r2SCAN gives Tl$_{2}$SiCl$_{6}$ (Fm$\bar{3}$m) a unit-cell volume (36 atoms) of 923.8 Å³ and a volume per atom of 25.66 Å³.
r2SCAN+rVV10 gives BaAgSe$_{2}$ (P4/mmm) a unit cell volume of 115.8 Å³ and a number of formula units Z of 1.
r2SCAN predicts that CsAgCdO$_{2}$ (C2/m) has a cell volume V of 413.8 Å³ and a number of atoms in the cell of 20.
r2SCAN predicts that Ca$_{5}$In$_{2}$P$_{6}$ (Pbam) has a volume of the unit cell (26 atoms) of 608.4 Å³.
r2SCAN predicts that BaRe(PO4)2 (C2/m) has a unit cell volume (Z = 2) of 337.2 Å³.
rev-vdW-DF2 gives 3R-NbS$_{2}$ a unit cell volume (hexagonal axes, 9 atoms) of 173.6 Å³.
r2SCAN gives Y$_{4}$Co (Fdd2) a volume of the conventional unit cell of 1179 Å³ and a number of formula units Z of 8.
PBE gives LuMnGe (Pnma) a unit cell volume (Z = 4) of 219.7 Å³.
r2SCAN predicts that CuInGaO$_{4}$ (R3m) has a cell volume V (hexagonal axes, Z = 3) of 242.3 Å³.
r2SCAN predicts that Cs5As3O10 (P41212) has a volume of the unit cell (72 atoms) of 1526 Å³ and a volume per atom of 21.19 Å³.
r2SCAN+rVV10 gives K2AgBS3 (C2/c) a unit cell volume (Z = 4) of 723.5 Å³.
r2SCAN predicts that SrCa$_{3}$N$_{4}$ (Cm) has a volume of the unit cell of 299.2 Å³, a number of formula units Z of 2 and a volume per atom of 18.70 Å³.